Formula & Space group & Functional & Cell volume per atom [A^3/atom] \\
\hline
Ti$_{2}$GeO$_{6}$ & P-31m & r2SCAN meta-GGA & 9.8 \\